DFT results

compound	symmetry	functional	critical temperature for superconductivity with Coulomb parameter μ* = 0.10 [K]	critical temperature for superconductivity with Coulomb parameter μ* = 0.16 [K]
Sc4TiN5	I4/mmm	DFT (r2SCAN)	1.4	0.18